Calculated properties

| Formula | Symmetry | Case | Method | Result |
|---|---|---|---|---|
| ZnCoP2O7 | P21/c | - | r2SCAN+U | elastic tensor component C11 246 GPa; elastic tensor component C12 109 GPa; elastic tensor component C13 82.7 GPa; elastic tensor component C22 209 GPa; elastic tensor component C23 85.6 GPa; elastic tensor component C33 180 GPa |
| Sc4AsPTe2 | P2/m, monoclinic | - | r²SCAN | imaginary part of the interband dielectric function at 3 eV 8.8; imaginary part of the interband dielectric function at 5 eV 9.1 |
| BiCuO2 | P21/m, monoclinic | Cu-site Mg | HSE06 | (+/0) thermodynamic transition level above the valence band edge 1.82 eV; donor ionization energy (+/0) 0.01 eV |
| Rh2Zn6Ga | C2/m, monoclinic | - | r²SCAN | reflectance at 450 nm 49 %; reflectance at 550 nm 51 %; reflectance at 633 nm 51 %; reflectance at 650 nm 52 % |